Simulation summary

* Nb6Pt3CuNi2 (C2/m): r2SCAN cell volume V (24 atoms) 366.7 Å³
* L21 Ni2VGa: r2SCAN volume of the conventional unit cell (Z = 4) 189.1 Å³
* Cu2ZnI4 (I-42m): r2SCAN cell volume 439.1 Å³, number of atoms in the cell 14
* ScSn2TaO6 (Amm2): MACE-MPA-0 (machine-learned potential) conventional cell volume 290.1 Å³, number of formula units Z 2